Calculated properties

Compound  Space group  Theory  Remark  Result
Ti4PtZn  P4/mmm  DFT-r2SCAN  -  cell volume 95.94 Å³; number of atoms in the cell 6
orthorhombic SiP  Cmc21  SevenNet-0+D3(BJ) (machine-learned potential)  -  cell volume (Z = 24) 934.6 Å³
Hf2ZrVSe8  C2/m  rev-vdW-DF2  -  cell volume 586.0 Å³; number of atoms in the cell 24
Li2TaNbO6  P1  r2SCAN+D3(BJ)  -  cell volume 120.5 Å³; number of formula units Z 1
Cu3Au-type TaIr3  -  DFT-HSE06  -  cell volume 58.59 Å³; number of formula units Z 1
NdCrO3  Pnma  DFT-r2SCAN  -  cell volume 230.0 Å³; number of formula units Z 4
Te2AsPI2  Pm  PET-OMat-S+D3(BJ) (machine-learned potential)  -  cell volume 183.3 Å³; number of formula units Z 1
YAg3Sb2  P4/nmm  r2SCAN+rVV10  -  cell volume 262.1 Å³; number of formula units Z 2
ZrTa5C6  P2/m  PET-OMAD-S (machine-learned potential)  -  cell volume (12 atoms) 134.2 Å³; volume per atom 11.18 Å³
SrVO3  P21/m  r2SCAN+D3(BJ)-ATM  -  cell volume (Z = 2) 149.8 Å³; volume per atom 14.98 Å³
Cs2Rb3AgSb2  R-3m  r2SCAN+rVV10  -  cell volume (hexagonal axes, Z = 6) 2004 Å³; volume per atom 41.74 Å³
Mo2STe3  P-3m1  DFT (LDA)  -  cell volume 261.9 Å³; number of atoms in the cell 12; volume per atom 21.83 Å³
Ca3SnSe4  I4132  DFT-r2SCAN  -  cell volume 1708 Å³; number of atoms in the cell 64
WNbCrN3  R32  DFT (LDA)  doubtful  cell volume (hexagonal axes, Z = 6) 339.8 Å³; volume per atom 9.440 Å³
CsCl-type CoAl  -  DFT (LDA)  -  cell volume 21.94 Å³; number of atoms in the cell 2
Pt3Cu2Al3  P4mm  DFT-PBEsol  -  cell volume 113.1 Å³; number of atoms in the cell 8
dwornikite (NiSO4·H2O)  -  PBE+D3  D3 may have made this false  cell volume 344.9 Å³; number of atoms in the cell 36; volume per atom 9.580 Å³
NiPt7N16  R-3  DFT-r2SCAN  -  cell volume (hexagonal axes, Z = 3) 659.5 Å³; volume per atom 9.160 Å³
ZrAuAl  P-6m2  r2SCAN+rVV10  -  cell volume 54.89 Å³; number of formula units Z 1
Cd2STe  P4/mmm  DFT-PBE  -  cell volume 99.06 Å³; number of atoms in the cell 4
In3AlAs2Sb2  P-4m2  DFT-PBEsol  -  cell volume 237.1 Å³; number of formula units Z 1; volume per atom 29.63 Å³
LiMgPtSb  F-43m  BLYP  -  cell volume (Z = 4) 297.1 Å³
CuC4P3  Ima2  r2SCAN+D3(BJ)  -  cell volume (Z = 4) 565.2 Å³; volume per atom 17.66 Å³
Pb3Nb2ZrO9  P-3m1  DFT-HSE06  -  cell volume (15 atoms) 203.4 Å³